Calculated properties

## Rh₄Ga₅ [C2/m, no. 12]
r2SCAN results
unit cell volume: 261.2 Å³
number of atoms in the cell: 18
volume per atom: 14.51 Å³

## TaSbO₅ [I4mm, no. 107]
PET-OMAD-S (machine-learned potential) results
unit cell volume: 258.8 Å³
number of atoms in the cell: 14

## A15 Ta₃Sn
r2SCAN results
unit cell volume: 148.2 Å³
number of formula units Z: 2

## K₂ReH₉ [P-62m, no. 189]
PBE results
unit cell volume: 447.8 Å³
number of formula units Z: 3

## WMoN₂ [P-6m2, no. 187]
PBE results
unit cell volume: 81.18 Å³
number of atoms in the cell: 8
volume per atom: 10.15 Å³

## CuNiMnO₄ [P4₃22, no. 95]
r²SCAN+U results
unit cell volume (Z = 4): 282.5 Å³

## BaMg₂Ag₄Ge₂ [P4/mmm, no. 123]
PBEsol results
unit cell volume (Z = 1): 182.2 Å³

## Ta₂MnOs [P4/mmm, no. 123]
r2SCAN results
unit cell volume (Z = 1): 60.25 Å³

## RuCo2PdSi8 [Pmmm]
PET-OMat-S (machine-learned potential) results
unit cell volume (12 atoms): 170.5 Å³

## Sn₂SSeTe₂ [C2, no. 5]
PBEsol results
unit cell volume: 360.5 Å³
number of formula units Z: 2

## Hf3Au5 [P4/mmm]
MACE-MPA-0 (machine-learned potential) results
unit cell volume (8 atoms): 150.8 Å³

## HfTiC2 [P4/nmm]
MACE-MPA-0 (machine-learned potential) results
unit cell volume (8 atoms): 92.44 Å³

## TiTeSe2 [Pm]
r²SCAN+D3(BJ) results
unit cell volume (Z = 2): 184.9 Å³

## Pd₅AgAs₂ [Immm, no. 71]
r2SCAN results
unit cell volume: 265.1 Å³
number of atoms in the cell: 16

## CsFeF₆ [R-3m, no. 166]
PBEsol+U results
unit cell volume (hexagonal axes): 409.5 Å³
number of formula units Z: 3

## CoCuAl₂ [P3m1, no. 156]
EAM (force field) results
remark: doubtful: it relaxed to a cell whose proportions differ from the given one's by over 8%
unit cell volume: 168.1 Å³
number of formula units Z: 3

## LaYSc2O8 [Cm]
SevenNet-0 (machine-learned potential) results
unit cell volume: 303.7 Å³
number of atoms in the cell: 24

## TiW6 [Fmmm]
MACE-MPA-0 (machine-learned potential) results
unit cell volume (28 atoms): 449.5 Å³

## wurtzite InAs [P6₃mc, no. 186]
r²SCAN+D3(BJ) results
unit cell volume (4 atoms): 111.8 Å³

## HfTi3O8 [Pm]
PET-OMat-S (machine-learned potential) results
unit cell volume: 215.7 Å³
number of atoms in the cell: 12
volume per atom: 17.98 Å³

## BaCa₃Zn₂ [P4mm, no. 99]
r2SCAN results
unit cell volume: 198.4 Å³
number of formula units Z: 1

## Co3Ni4Rh2 [C2/m]
r2SCAN results
unit cell volume: 207.2 Å³
number of atoms in the cell: 18
volume per atom: 11.51 Å³

## RbMoRe₂As₃ [Pm, no. 6]
r²SCAN+rVV10 results
unit cell volume: 334.2 Å³
number of formula units Z: 2

## Hf₂W₃ [R-3m, no. 166]
optB88-vdW results
unit cell volume (hexagonal axes, Z = 3): 266.5 Å³